Calculated properties

Cu1 Ni1 Ti6 [#139]; r2SCAN; energy above hull: 45 meV/atom; cohesive energy: 4.69 eV/atom; states at Fermi level: 0.78 per eV per atom; unenhanced Sommerfeld coefficient: 14.64 mJ/(mol K²); density: 5.50 g/cm³
Al2 Ti1 [#141]; r2SCAN; energy above hull: 0.0 meV/atom; cohesive energy: 4.43 eV/atom; states at Fermi level: 0.33 per eV per atom; unenhanced Sommerfeld coefficient: 2.31 mJ/(mol K²); density: 3.59 g/cm³ [experiment: density = 3.512 g/cm³ (X-ray density)]
Al4 Mg1 [#71]; r2SCAN; energy above hull: 32 meV/atom; cohesive energy: 3.19 eV/atom; states at Fermi level: 0.38 per eV per atom; unenhanced Sommerfeld coefficient: 4.50 mJ/(mol K²); density: 2.57 g/cm³
Au1 Sb2 Zn1 [#8]; r2SCAN; energy above hull: 116 meV/atom; cohesive energy: 2.50 eV/atom; states at Fermi level: 0.36 per eV per atom; unenhanced Sommerfeld coefficient: 3.36 mJ/(mol K²); density: 8.98 g/cm³; formation energy with spin-orbit coupling: -0.002 eV/atom
Au2 N1 Pt1 Sr8 [#10]; r2SCAN; energy above hull: 52 meV/atom; cohesive energy: 3.24 eV/atom; states at Fermi level: 0.49 per eV per atom; unenhanced Sommerfeld coefficient: 13.8 mJ/(mol K²); density: 4.97 g/cm³; formation energy with spin-orbit coupling: -0.584 eV/atom
SrCuAu4Sn2 [R-3m]; r2SCAN; energy above hull: 77 meV/atom; cohesive energy: 3.56 eV/atom; states at Fermi level: 0.27 per eV per atom; unenhanced Sommerfeld coefficient: 5.04 mJ/(mol K²); density: 11.22 g/cm³; formation energy with spin-orbit coupling: -0.321 eV/atom
In1 Sn4 V1 [#124]; r2SCAN; energy above hull: 114 meV/atom; cohesive energy: 3.29 eV/atom; states at Fermi level: 0.43 per eV per atom; unenhanced Sommerfeld coefficient: 6.06 mJ/(mol K²); density: 7.29 g/cm³; formation energy with spin-orbit coupling: 0.066 eV/atom
Al7 Cu5 Y1 [#44]; r2SCAN; energy above hull: 0.0 meV/atom; cohesive energy: 4.13 eV/atom; states at Fermi level: 0.23 per eV per atom; unenhanced Sommerfeld coefficient: 7.2 mJ/(mol K²); density: 5.21 g/cm³
O10 Pa1 U4 [#87]; r²SCAN+U; energy above hull: 7 meV/atom; states at Fermi level: 0.27 per eV per atom; unenhanced Sommerfeld coefficient: 9.6 mJ/(mol K²); density: 10.84 g/cm³; states at Fermi level with spin-orbit coupling: 0.28 per eV per atom
Ag2 Ba4 N1 [#139]; r2SCAN; energy above hull: 87 meV/atom; cohesive energy: 2.99 eV/atom; states at Fermi level: 0.52 per eV per atom; unenhanced Sommerfeld coefficient: 8.54 mJ/(mol K²); density: 5.05 g/cm³
Y3CS2 [Immm]; r2SCAN; energy above hull: 33 meV/atom; cohesive energy: 6.11 eV/atom; states at Fermi level: 0.25 per eV per atom; unenhanced Sommerfeld coefficient: 3.48 mJ/(mol K²); density: 4.80 g/cm³
Bi2 Sc1 Ti1 Zr2 [#107]; r2SCAN; energy above hull: 85 meV/atom; cohesive energy: 4.52 eV/atom; states at Fermi level: 0.82 per eV per atom; unenhanced Sommerfeld coefficient: 11.52 mJ/(mol K²); density: 8.07 g/cm³; formation energy with spin-orbit coupling: -0.381 eV/atom